compound; symmetry; method; result
La3Cu3Ga2; Cmcm, no. 63; DFT-r2SCAN; (ρλ)_max (worst transport axis) 22.8 ×10⁻¹⁶ Ω m²
AgMg(110) on NiSi(210) (MnP structure); -; r²SCAN+rVV10; "ideal work of separation (W_sep) 2.46 J/m²; min(W_sep, 2γ_metal) 2.18 J/m²; wetting angle θ 0 deg; vertical distance across the interface 1.74 angstrom"